Mg3SbAs in P3m1, temperature: 600, bands: hse06, carriers: electrons, doping: 19 by perturbation theory (r²SCAN) → clamped-ion permittivity ε_∞ used for AMSET transport calculations 10.2